compound  symmetry  functional  hole large-polaron effective mass [m_0]  electron Fröhlich coupling constant α  Fröhlich polaron binding energy for electrons [meV]  Fröhlich hole–LO-phonon coupling constant α  binding energy of the large hole polaron [meV]
Li2HfN2  P-3m1  DFT (r2SCAN)  0.791  1.76  130.0  1.43  104.9